First-principles data

compound; symmetry; case; theory; remark; result; measured
4H-cadmium iodide; No. 186; -; r2SCAN+rVV10; -; B_0 19 GPa; CdI2 (CdI2 type, P-3m1): bulk modulus = 18.04 GPa (298 K, isothermal, Hill average of single-crystal elastic constants, Brillouin scattering)
w-boron nitride; -; 7.5 GPa; GGA-PBEsol; -; "cell length a 2.526 angstrom; lattice parameter c 4.179 angstrom; ρ 3.568 g cm⁻³; average nearest-neighbour interatomic distance 1.550 angstrom; shortest B nearest-neighbour distance 1.550 angstrom; distance from boron to the furthest atom in its first coordination sphere 1.564 angstrom"; "BN (wurtzite (B4), P63mc) at ambient pressure: a = 2.55, c = 4.215 Å (X-ray powder diffraction); BN (wurtzite, P63mc) at ambient pressure: density = 3.49 g/cm³ (296 K)"
rock-salt sodium hydride; -; -; r2SCAN meta-GGA; -; formation enthalpy -0.29 eV per atom; formation enthalpy = -56.3 kJ/mol (rock-salt, 298 K)
tetragonal NbRuRhAl; No. 99; -; r2SCAN meta-GGA; -; "electronic density of states near the Fermi level (within about 0.2 eV) 0.598 states/eV per atom; average band velocity magnitude at E_F 4.209 10⁵ m/s; ħω_p (directional average) 4.855 eV; unscreened plasma energy in the basal plane 5.046 eV; c-axis Drude plasma frequency 4.447 eV; mean ρ_0 × λ over crystal directions 10.90 10⁻¹⁶ Ω m²"; -
monoclinic Li₅AlS₄; No. 11; -; r2SCAN meta-GGA; -; electronic dielectric permittivity ε_el (r2SCAN meta-GGA) 3.98; -
monoclinic cesium metaphosphate (CsPO₃); No. 14; -; HSE06 hybrid DFT; -; calculated direct gap E_g^dir 7.31 eV; -
orthorhombic ordered Ga₀.₂Al₀.₈Sb; No. 44; -; r2SCAN+rVV10; -; "ρ 4.50 g cm⁻³; energy relative to the most stable decomposition products 2 meV/atom; energy of cohesion 3.43 eV per atom"; -
Cd3Sb2; P42/nmc; -; r2SCAN+rVV10; -; net magnetization 0.00 μ_B/atom; -
cubic Li₂SrTl; No. 225; -; r2SCAN meta-GGA; -; net magnetization 0.00 μ_B/atom; -
cubic Cu₃Rh; No. 221; -; PET-OMAD-S (machine-learned potential); -; "polycrystalline transverse sound velocity 2.358 km/s; elastic Debye temperature θ_D 345.5 K"; -
B2 HfOs; -; -; phonons alone in PBEsol, at 300 K, with spin-orbit coupling; -; "ρ_ph(300 K) with SOC 4.10 μΩ·cm; conduction-electron mean free path at 300 K with spin-orbit effects included 70.4 nm"; -
orthorhombic Ca₂Ni₅Zn₅; No. 65; -; r2SCAN meta-GGA; -; atomic volume 14.9 Å³ per atom; -
hexagonal NdPt₃B₂; No. 191; -; r2SCAN meta-GGA; "4f moments left out; the magnetic order is undecided"; net magnetization 0.05 μ_B/atom; -
orthorhombic CsInBr₄; No. 62; -; r2SCAN+rVV10; -; formation enthalpy -1.38 eV per atom; -
rhombohedral ReSbO₆; No. 148; -; r2SCAN+rVV10; -; formation enthalpy -1.54 eV per atom; -
rhombohedral PtCuIn₃Sn; No. 160; -; r2SCAN+rVV10, for the best-conducting or the mean polarisation; -; lowest plasmon energy for the most conductive or the average polarisation 13.14 eV; -